At the r2SCAN level, Y5CuZn4 [No. 123] shows an elastic constant (C11) of 104 GPa, an elastic constant (C12) of 47.0 GPa, an elastic constant (C13) of 49.6 GPa, an elastic constant (C33) of 102 GPa, an elastic constant (C44) of 44.3 GPa and an elastic constant (C66) of 45.1 GPa.
At the HSE06 level, CuCo5S8 [No. 216] shows a calculated gap of one spin of 1.66 eV.
According to r2SCAN, AgZnGa [I4mm] has a field gradient Vzz (Ag) of -6.59 ×10²¹ V/m², a field gradient's asymmetry (Ag) of 0.00, a field gradient Vzz (Zn) of -3.91 ×10²¹ V/m², a field gradient's asymmetry (Zn) of 0.00, a quadrupole coupling size (Zn) of 11.5 MHz and a highest NQR line (Zn) of 3.46 MHz.
According to PET-OMat-S (machine-learned potential), MgHg7S4Se4 [P3m1] (+2.4% biaxial strain in the (11-20) plane) has an energy relative to the unstrained cell of 6.755 meV/atom and a mean in-plane stress, positive in tension of 1.581 GPa.